1. (011̄8)-oriented V₃Ru₄Si surface (space group R3̄m, #166): r2SCAN surface formation energy 2.51 J/m^2
2. TiTa₂O₆ (space group P4₂/mnm, #136): r2SCAN+U magnitude of e²qQ/h at the Ta site 219 MHz, frequency of the uppermost Ta NQR line 44.0 MHz
3. SrZnGa (space group Imm2, #44): r2SCAN principal EFG component Vzz at the Zn site 7.52 ×10²¹ V/m², zinc electric field gradient (EFG) asymmetry parameter 0.23, magnitude of e²qQ/h at the Zn site 22.2 MHz, frequency of the uppermost Zn NQR line 6.59 MHz, principal EFG component Vzz at the Ga site 4.80 ×10²¹ V/m², gallium electric field gradient (EFG) asymmetry parameter 0.03
4. BaZn3Al3 (space group P21/m): r2SCAN unscreened Drude plasma frequency ħω_p 3.76 eV, smallest principal Drude plasma energy ħω_p 2.95 eV, first (lowest) plasmon energy 11.45 eV, −Re(ε)/Im(ε) at a wavelength of 633 nm 0.32, percentage of solar radiation absorbed by an opaque slab 32 %, visible light transmittance of a 10 nm film 16 %
5. Sr₃Co₃O₈ (space group Cm, #8): HSE06 largest sphere-integrated Co moment magnitude 2.92 μ_B, largest sphere-integrated O moment magnitude 0.20 μ_B
6. RbRe3Cl10 (space group C2/m): r2SCAN+rVV10 E_above_hull 17 meV/atom, atomisation energy per atom 3.84 eV per atom, D_calc 4.71 g/cm^3, formation enthalpy with spin-orbit coupling -1.119 eV per atom
7. MgCr₂Sb₂(PO₄)₄ (space group P1̄, #2): r2SCAN+U E_above_hull 123 meV/atom, D_calc 3.66 g/cm^3, formation enthalpy with spin-orbit coupling -2.253 eV per atom
8. Y2SeS (space group R-3m): r2SCAN unscreened Drude plasma frequency ħω_p 3.97 eV, smallest principal Drude plasma energy ħω_p 2.60 eV, first (lowest) plasmon energy 2.90 eV, above-plasmon transparency window width 0.00 eV, −Re(ε)/Im(ε) at a wavelength of 633 nm 1.2, percentage of solar radiation absorbed by an opaque slab 37 %
9. Sr4Ga6O12Te (space group I-43m): PBEsol ΔHf -2.21 eV per atom
10. BiScO₃ (space group R3c, #161), conduction electrons: r2SCAN with spin–orbit coupling thermoelectric power (TEP) at 900 K with doping of 1e+18 per cubic centimetre -702 μV K⁻¹, thermoelectric power (TEP) at 900 K with doping of 1e+19 per cubic centimetre -504 μV K⁻¹, thermoelectric power (TEP) at 900 K with doping of 1e+20 per cubic centimetre -308 μV K⁻¹, thermoelectric power (TEP) at 900 K with doping of 1e+21 per cubic centimetre -129 μV K⁻¹
11. CsAsF₄ (space group P2₁, #4): r2SCAN dimensionless Fröhlich coupling strength for electrons 9.83, dimensionless Fröhlich hole–phonon coupling constant 24.3, effective LO phonon energy ħω_LO 27 meV
12. PtAlIn (space group P4/nmm, #129), +0.75% uniaxial strain along [100]: PBEsol theoretical bandgap energy 0.00 eV
13. Tl₂TcI₄Cl₂ (space group C2/m, #12): r2SCAN+rVV10 me* along b 0.80 mₑ, me* at 8° from c 1.1 mₑ, effective mass of electrons at an angle of 8° to the normal of the (100) plane 3.0 mₑ
14. SrAg₅Ga₂ (space group Immm, #71): r2SCAN Sr 4d PDOS at EF (states/eV/Sr atom) 0.54, Ag 4d PDOS at EF (states/eV/Ag atom) 0.064, Ga 4s PDOS at EF (states/eV/Ga atom) 0.062, Ga 4p PDOS at EF (states/eV/Ga atom) 0.73
15. Na₂HfSeS₂ (space group C2/m, #12): r2SCAN effective mass of electrons 1.00 mₑ
16. TlYIn₂Cl₆ (space group P2₁/c, #14): r2SCAN+rVV10 minimum Y–Cl interatomic distance 2.63 Å, minimum In–Cl interatomic distance 3.00 Å, minimum Tl–Cl interatomic distance 3.13 Å